When Ga₂B (P1) is calculated with DFT-r2SCAN, the calculated band gap is 0.00 eV.

We ran DFT-r2SCAN on MnNiZn (Imm2) and found that its magnetisation is 1.33 T and its spin polarisation at Fermi level is -1 %.

We ran DFT-r2SCAN on pyrochlore Yb₂Ru₂O₇ (1 0 0) (outermost layer half a layer of Yb₂Ru₂, subsurface O) and found that its work function is 3.54 eV.

We ran DFT-PBEsol on BaSr₅Si₂O₁₀ (Fmm2) and found that its volume is 14.5 Å³/atom.

We ran r2SCAN+SOC on GeAs₂Te₄ (R3̄m) (remark: The undoped crystal's own electrons and holes change the coefficient by 10 μV/K or more up to 10¹⁸ per cm³ at 300 K, up to 10¹⁹ at 600 K and up to 10²⁰ at 900 K, and the second set's often at heavier doping and lower temperature too. Those values, of which some even have their sign reversed, hang on the gap, and on giving electrons and holes the same relaxation time. r2SCAN usually makes a gap too narrow. HSE06 gives these bands a gap of 0.31 eV) and found that its undoped conductivity over relaxation time (300 K) is 0.31 ×10¹⁸ per Ω m s, its undoped conductivity over relaxation time (600 K) is 3.2 ×10¹⁸ per Ω m s and its undoped conductivity over relaxation time (900 K) is 9.9 ×10¹⁸ per Ω m s.

When RbCuCl₃ (0 0 1) (C2/c) (outermost layer Cl, subsurface Rb, from the bulk band edges) is calculated with DFT-HSE06, the surface electron affinity is 4.28 eV.

When Ni₂Pd (Immm) is calculated with DFT-r2SCAN, the magnetic moment is 0.65 μB/atom.

When ScNi₃Ge₂ (P6₃/mmc) is calculated with DFT-r2SCAN, the states at the Fermi level is 0.56 per eV per atom.